First-principles data

compound & space group & functional & heat of formation [eV/atom] \\
\hline
Hf2Cr3Mn & R-3m & PET-OMat-S (machine-learned potential) & -0.17 \\
Cs$_{3}$Sb$_{2}$Br$_{6}$Cl$_{3}$ & P$\bar{3}$m1 & r2SCAN+rVV10 & -1.47 \\
ScMg$_{2}$LiS$_{4}$ & P2/m & r2SCAN & -1.81 \\
FeScO$_{3}$ & P4mm & rev-vdW-DF2 & -2.29 \\